First-principles data

Q: What does r2SCAN shifted to the HSE06 gap give for indium sesquioxide [#61]?
A: The long-wavelength index of refraction is 2.04, the high-frequency dielectric constant ε_∞ is 4.16, the real refractive index (589 nm) is 2.11, the birefringence in the long-wavelength limit is 0.019, the Δn at 589 nm is 0.020 and the direct absorption edge (α = 1 μm⁻¹) is 3.03 eV.
In experiments on In2O3 (Ia-3), the electronic permittivity is 4.08 (single crystal). In experiments on In2O3 (cubic, Tl2O3 type, Ia-3), the refractive index is 2.08 (at 589.3 nm).

Q: What does HSE06 + SOC give for n-type carriers in ordered CuInTe1.5S0.5 [#5]?
A: The maximum PF/τ at room temperature is 3.6 ×10¹⁰ W/(m K² s), the maximum PF/τ at 600 K is 12 ×10¹⁰ W/(m K² s) and the maximum PF/τ at 900 K is 24 ×10¹⁰ W/(m K² s).

Q: What does r2SCAN give for SnCdHgZnS4 [#6]?
A: The electron effective mass is 0.57 m0.

Q: What does r2SCAN+rVV10 with HSE06 band edges give for interstitial H in AgGaTeSe [Cc] (in the growth that favours it most)?
A: The ΔH_f (E_F = E_VBM + E_g/2) is 1.70 eV.

Task: estimate the r2SCAN result for Ta5Ru [#12].
Answer: D(E_F) 0.66 per eV per atom

Task: estimate the r2SCAN+rVV10 with HSE06 band edges result for the strontium yttrium oxide (001) (Pnma)/germanium (111) (Fd-3m) interface.
Answer: VBO (SrY2O4 relative to Ge) -3.06 eV and CBO (SrY2O4 relative to Ge) 1.57 eV

Task: estimate the r2SCAN+rVV10 result for C10H12MoO2S4 [#2].
Answer: mean Bader charge on molybdenum atoms 1.46 e, mean Bader charge on hydrogen atoms 0.05 e, mean Bader charge on carbon atoms 0.10 e, mean Bader charge on oxygen atoms -1.19 e and mean Bader charge on sulfur atoms -0.15 e

Q: What does PBEsol+DMFT give for chromium monosilicide [#221]?
A: The largest persistent d-electron local moment in the paramagnet is 1.098 μ_B, the maximum instantaneous local moment of a d shell is 2.212 μ_B and the quasi-particle mass in units of the bare band mass is 2.238.

Task: estimate the r2SCAN result for Co3Pt [#25].
Answer: d_NN(Co–Co) 2.47 Å and Co–Pt nearest-neighbor distance 2.57 Å

Q: What does PBEsol give for Nb3Tc4ZnSi [#107]?
A: The G is 113 GPa and the Young's modulus is 293 GPa.

Task: estimate the r2SCAN result for ZrTiMn11 [Cm].
Answer: elastic constant C46 -12.7 GPa

Q: What does r2SCAN give for MoCu2Ag [P4/mmm] (on the lattice of MoPt2Ag)?
A: The density of states within about 0.2 eV of the Fermi energy is 0.611 states/eV per atom, the average v_F is 4.184 10⁵ m/s, the Drude ħω_p (rms average over x, y and z) is 5.145 eV, the ħω_p,ab is 5.803 eV, the direction-averaged ρλ is 11.10 10⁻¹⁶ Ω m² and the (ρλ)_ab is 9.010 10⁻¹⁶ Ω m².